First-principles data

PtSiTa (Pnma); HSE06; volume of the conventional unit cell 180.1 Å³; number of atoms in the cell 12